| Crystal | Space group | Theory | Energy above hull [meV/atom] | Cohesive energy [eV/atom] | States at Fermi level [per eV per atom] | Unenhanced Sommerfeld coefficient [mJ/(mol K²)] | Density [g/cm³] |
|---|---|---|---|---|---|---|---|
| La3N2Se | P-3m1 | r2SCAN | 0.0 | 5.76 | 0.23 | 3.18 | 6.74 |